First-principles data

When Ga$_{5}$Au$_{2}$Ti$_{4}$ (P2/m) is calculated with r2SCAN, the formation energy from the elements is -0.45 eV atom⁻¹.
When C$_{10}$H$_{20}$O$_{3}$S$_{2}$ (P$\bar{1}$) is calculated with r²SCAN+rVV10, the splitting of the top two valence bands is 0.06 eV.
When Li on Zn's site in wurtzite-stannite Cu2ZnGeS4 (Pmn21) (in the growth that favours it most) is calculated with r²SCAN with HSE06 band edges, the E$_{f}$(q = 0, E$_{F}$ = E$_{VBM}$) is 0.80 eV and the E$_{f}$(q = -1, E$_{F}$ = E$_{VBM}$) is 0.89 eV.
When Al$_{4}$Bi$_{2}$O$_{9}$ (Pbam) (at 600 K) is calculated with r2SCAN, the lattice contribution to the thermal conductivity is 4.3 W/(m K), the isotope-pure lattice thermal conductivity (LTC) is 4.3 W/(m K), the polycrystalline lattice thermal conductivity (100 nm grain size) is 3.2 W/(m K), the phonon thermal diffusivity D$_{ph}$ is 1.4 mm²/s, the volumetric heat capacity at constant volume is 3.13 MJ/(m³ K) and the heat-capacity-weighted anharmonic linewidth (% of frequency) is 2.9.
When the (010) surface of Y2CoSi2 (C2/m) (4.1 Å film) is calculated with HSE12, the net magnetization is 0.29 μB/atom.
We ran r²SCAN-L on NbTaAu$_{2}$Ag$_{4}$S$_{8}$ (P$\bar{4}$m2) and found that its volume is 27.8 Å3/atom.
We ran r²SCAN+rVV10 with HSE06 band edges on a $\mathrm{Se_{Si}}$ center in silicon diselenide (P2$_{1}$/c) (site 4e at 0.12 0.06 0.12, in the growth that favours it most) (remark: further charges may be stable) and found that its E$_{f}$(q = +2, E$_{F}$ = E$_{VBM}$) is 0.37 eV, its E$_{f}$(q = +1, E$_{F}$ = E$_{VBM}$) is 0.96 eV, its E$_{f}$(q = 0, E$_{F}$ = E$_{VBM}$) is 1.50 eV, its E$_{f}$(q = -1, E$_{F}$ = E$_{VBM}$) is 3.51 eV and its E$_{f}$(q = -2, E$_{F}$ = E$_{VBM}$) is 5.93 eV.
When Eu$_{2}$CN$_{2}$F$_{2}$ (P$\bar{3}$m1) is calculated with r2SCAN, the EFG tensor eigenvalue V$_{zz}$ for N is 1.43 ×10²¹ V/m², the nitrogen electric field gradient (EFG) asymmetry parameter is 0.00, the N NQCC (absolute value) is 0.707 MHz, the highest-frequency N NQR line is 0.530 MHz, the EFG tensor eigenvalue V$_{zz}$ for F is -0.052 ×10²¹ V/m² and the fluorine electric field gradient (EFG) asymmetry parameter is 0.00.
When tetragonal BaO$_{2}$(001) covered by cubic GaN(110) is calculated with r²SCAN+rVV10, the work of separation W$_{sep}$ is 0.719 J m-2, the d$_{min}$ (film–substrate) is 1.93 Å and the interface dipole potential is 1.97 eV.
We ran r²SCAN+rVV10 shifted to the HSE06 gap on K3Sc2CrSe6 (C2/m) and found that its zero-frequency electronic refractive index is 2.51, its electronic part of the relative permittivity (ε$_{el}$) is 6.30, its refractive index n (λ = 589 nm) is 2.92, its long-wavelength refractive-index anisotropy is 0.236, its birefringence at 589 nm is 0.541 and its energy at which direct absorption first reaches 1 per micrometre is 2.17 eV.
We ran r2SCAN on ZnZr$_{3}$S (Cmcm) and found that its maximum ρλ over the transport axes is 25.6 ×10⁻¹⁶ Ω m².
When mobile electrons in spinel lithium tetrachlorozincate is calculated with r²SCAN + spin-orbit coupling, the highest power factor normalised by the relaxation time at room temperature with a Seebeck coefficient of magnitude no less than 100 microvolts per K is 3.0 ×10¹⁰ W/(m K² s) and the highest power factor normalised by the relaxation time at 600 K with a Seebeck coefficient of magnitude no less than 100 microvolts per K is 13 ×10¹⁰ W/(m K² s).
We ran r2SCAN on KMnSe$_{2}$O$_{8}$ (P$\bar{1}$) and found that its calculated smallest valence-to-conduction band separation at the same k-point is 1.26 eV.
When Ta$_{2}$GeSi$_{3}$ (P4mm) is calculated with r2SCAN, the mass per unit volume is 9.636 g/cm3, the average nearest-neighbour interatomic distance is 2.691 Å, the unit-cell parameter a is 3.296 Å, the cell parameter along the c axis is 8.230 Å and the ⟨d$_{NN}$⟩ (Ta site, 12-fold coordination) is 2.810 Å.
When perovskite iron(II) titanate is calculated with PBEsol+U (remark: not the ground state), the largest local spin magnetic moment μ$_{spin}$ is 3.670 μ_B. In the lab, FeTiO3 (R-3) shows an ordered moment of 4 μB (for Fe, approximate, neutron diffraction).
We ran r2SCAN on Ta$_{6}$NaC$_{6}$ (I4/mmm) and found that its formation energy from the elements is -0.55 eV atom⁻¹.
When NaRb$_{3}$I$_{8}$ (Cm) is calculated with PBEsol (remark: doubtful), the average electron effective mass is 0.39 m_0.
When RuTiHf$_{2}$N$_{4}$ (P2/m) is calculated with HSE06, the density of states N(E) averaged over approximately E$_{F}$ ± 0.2 eV is 0.388 states/eV per atom.
We ran r2SCAN on Ga$_{2}$Pd$_{2}$YBa (P$\bar{3}$m1) and found that its EFG tensor eigenvalue V$_{zz}$ for Ba is -12.5 ×10²¹ V/m², its barium electric field gradient (EFG) asymmetry parameter is 0.00, its Ba NQCC (absolute value) is 71.1 MHz, its highest-frequency Ba NQR line is 35.5 MHz, its EFG tensor eigenvalue V$_{zz}$ for Pd is 9.17 ×10²¹ V/m² and its palladium electric field gradient (EFG) asymmetry parameter is 0.00.
When CdXeF$_{10}$B$_{2}$ (P2$_{1}$/c) is calculated with HSE06, the calculated smallest valence-to-conduction band separation at the same k-point is 4.91 eV, the calculated E$_{g}$ (with SOC) is 4.77 eV and the calculated minimum direct band gap with spin-orbit coupling is 4.77 eV.
We ran r²SCAN+rVV10 on SnAg$_{2}$LaSe$_{4}$ (P2/m) and found that its distance between the nearest silver and selenium atoms is 2.83 Å, its distance between the nearest tin and selenium atoms is 2.86 Å and its distance between the nearest lanthanum and selenium atoms is 2.97 Å.
We ran r2SCAN on HgMn(SeCN)4 (I-4) and found that its largest sphere-integrated spin magnetic moment is 3.92 μ_B.
When TaWCu2 (Pm) is calculated with EAM (force field), the G$_{VRH}$ is 57.89 GPa, the Young's modulus E in the Hill approximation is 150.5 GPa, the Poisson's ratio (Hill) is 0.300, the aggregate compressional wave velocity V$_{P}$ is 3.827 km/s, the S-wave velocity of the polycrystalline material is 2.047 km/s and the θ$_{D}$ from elastic constants is 277.4 K.
We ran HSE06 on a (10$\bar{1}$)-oriented manganese(III) fluoride surface (C2/c) (terminated by F over MnF, from the bulk band edges) and found that its surface ionization potential (IP) is 9.12 eV.